{"compound": "PdPt7Bi2Sb2", "space_group": "I4/mmm", "method": "r2SCAN meta-GGA", "mean Bader effective charge QB of Pd [e]": 0.18, "mean Bader effective charge QB of Pt [e]": -0.46, "mean Bader effective charge QB of Bi [e]": 0.68, "mean Bader effective charge QB of Sb [e]": 0.82}
{"compound": "monoclinic La2Rh2Au3", "space_group": "C2/m, No. 12", "method": "r2SCAN meta-GGA", "elastic shear modulus [GPa]": 28.0, "tensile modulus [GPa]": 77.0, "Poisson's ratio ν": 0.38, "theoretical density [g/cm3]": 12, "K [GPa]": 103, "AU": 0.71}
{"compound": "orthorhombic HfRhSi", "space_group": "Pnma, No. 62", "method": "r2SCAN meta-GGA", "Fermi-level DOS projected onto Hf 5d orbitals (per eV per Hf atom)": 0.91, "Fermi-level DOS projected onto Rh 4d orbitals (per eV per Rh atom)": 0.60, "Fermi-level DOS projected onto Si 3p orbitals (per eV per Si atom)": 0.29}
{"compound": "triclinic LaPtNbO6", "space_group": "P-1, No. 2", "method": "HSE06 hybrid DFT", "calculated electronic band gap [eV]": 2.1}
{"compound": "orthorhombic YCrO3", "system": "temperature: 300, mass of: Cr, mass: 27.0", "method": "Boltzmann equation in r2SCAN, with Cr's mass set to 27", "remark": "without scattering by spins", "orientation-averaged phonon thermal conductivity at 300 K from the Boltzmann transport equation using r²SCAN and a modified mass for one element [W m-1 K-1]": 10.01, "phonon thermal conductivity κph in the highest-κ direction at 300 K, from the Boltzmann equation with r2SCAN and a modified mass for one element [W m-1 K-1]": 10.11, "lowest directional κL at 300 K (r2SCAN, phonon BTE, mass of one element altered) [W m-1 K-1]": 9.91, "ratio of κph along the most conductive direction to that along the least conductive at 300 K with one element assigned a different mass (Boltzmann transport, r²SCAN meta-GGA)": 1.02, "mean phonon thermal conductivity of the isotopically pure crystal at 300 K from the Boltzmann transport equation in r2SCAN, with the mass of one element altered [W m-1 K-1]": 10.04, "r2SCAN phonon thermal conductivity in the a direction at 300 K from Boltzmann transport theory with one element's mass artificially altered [W m-1 K-1]": 9.99}
{"compound": "cubic CsK2Sb", "space_group": "Fm-3m, No. 225", "system": "vacant Cs site, Δμ at the growth limit of lowest defect ΔHf", "method": "r2SCAN+rVV10 with HSE06 band edges", "remark": "further charges may be stable", "defect formation energy E^f for a mid-gap Fermi level [eV]": -0.39}
{"compound": "rhombohedral RaAl2H6", "space_group": "R3m, No. 160", "method": "r2SCAN meta-GGA", "remark": "doubtful", "harmonic mean of the directional hole effective masses [m_e]": 1.315}
{"compound": "monoclinic Y4AuTeSe2", "space_group": "P2/m, No. 10", "method": "r2SCAN+rVV10", "DOS at EF with SOC [per eV per atom]": 0.48}
{"compound": "V4Ru5Zn", "space_group": "P4/mmm", "system": "(001) surface", "method": "r2SCAN meta-GGA", "surface formation energy [J m⁻²]": 2.0}
{"compound": "tetragonal Au2AlGaS4", "space_group": "I-4, No. 82", "method": "r2SCAN meta-GGA", "lowest zone-centre optic mode frequency (negative when imaginary) [cm⁻¹]": -47.89}
{"compound": "Rb2UI5Cl", "space_group": "I4mm", "method": "r2SCAN+U", "maximum integrated spin magnetization within an atomic sphere [Bohr magnetons]": 1.91}
{"compound": "monoclinic InBiS2", "space_group": "C2/c, No. 15", "method": "r2SCAN meta-GGA", "atomic volume [Å3/atom]": 25}
{"compound": "monoclinic Mg5ZnO6", "space_group": "C2/m, No. 12", "method": "HSE06 hybrid DFT", "maximum directional lattice thermal conductivity κ_lat at T = 300 K (BTE with HSE06 force constants) [W m-1 K-1]": 18.46}
{"compound": "orthorhombic ordered In0.5Al0.5N(110)", "space_group": "Pna21, No. 33", "method": "r2SCAN+rVV10", "surface formation energy [J m⁻²]": 2.1}
{"compound": "tetragonal SrRh2P2", "space_group": "I4/mmm, No. 139", "method": "r2SCAN meta-GGA", "electrical resistivity along the a axis at 300 K [μΩ·cm]": 34, "c-axis resistivity at 300 K [μΩ·cm]": 45}
{"compound": "Cu6MgO8", "space_group": "Fm-3m", "method": "r2SCAN meta-GGA", "bulk modulus K [GPa]": 148}